| compound | space group | method | remark | result |
|---|---|---|---|---|
| CrMo2Fe6Si3 | Immm | GGA-PBEsol | another spin order may be lower | total spin moment 5.47 μB per formula unit |
| B₂F₄H₄Li₂ | #81 | r²SCAN | - | total magnetic moment per formula unit 0.00 μB |
| AsCuLi₂ | #216 | HSE06 | - | total magnetic moment per formula unit 0.00 Bohr magnetons |
| MgO₂ | #205 | r2SCAN+rVV10 | - | total spin moment 0.00 μB per formula unit |
| CsF₂K | #225 | r2SCAN+rVV10 | - | total magnetic moment 0.00 μB/formula unit |
| Ho₆Ni₁₃Si₃ | #166 | r²SCAN | 4f moments left out | total magnetic moment per formula unit 0.00 μB |
| MnSb₂Sc | #129 | r²SCAN | - | total spin moment per formula unit 0.00 μB |
| CrF₆Zn | #148 | r²SCAN | - | total magnetic moment per formula unit 2.0 μB |
| AgPo₄Rb₂Ta | #5 | r2SCAN+rVV10 | - | magnetic moment 0.00 μB/formula unit |
| La2NiSb | Pnma | r2SCAN+rVV10 | - | total magnetic moment per formula unit 0.00 μB |
| Heusler Cu₂InSm | - | r²SCAN | 4f moments left out | total magnetic moment 0.00 μB per formula unit |
| CuGaO₂ | #156 | GGA-PBE | - | magnetic moment 0.00 μB per formula unit |
| HfNbSn | #139 | r²SCAN | - | magnetic moment per formula unit 0.00 μB |
| Co₃PdPt | #44 | HSE06 | another spin order may be lower | magnetic moment 6.32 μB/formula unit |
| NaO₂Sc | #194 | r²SCAN | - | net moment 0.00 μB/formula unit |
| Li3Ag3H2 | R-3m | vdW-DF3-opt2 | - | net magnetic moment 0.00 μB per formula unit |
| orthorhombic CoLa₂O₄ | - | r²SCAN | other calculations of this phase find no net moment | magnetic moment 2.75 μB/formula unit |
| CuIrNi₆ | #123 | LDA | - | total magnetic moment 1.97 μB/formula unit |
| GeZr₂ | #140 | GGA-PBEsol | - | net moment 0.00 μB/formula unit |
| NNd₃Sr | #221 | GGA-PBEsol | another spin order may be lower | M_tot 12.65 μB per formula unit |
| Ba₂O₉Sr₂Ta₂ | #164 | HSE06 | - | net moment 0.00 μB/formula unit |
| Ba₃Ni₂O₁₂P₂ | #166 | r2SCAN+U | the magnetic order is undecided | total magnetic moment per formula unit 0.00 Bohr magnetons |
| crednerite CuMnO₂ | - | r2SCAN+U+rVV10 | - | magnetic moment 0.00 μB per formula unit |
| AlNi₂Si | #194 | r²SCAN | - | total spin moment 0.00 μB/formula unit |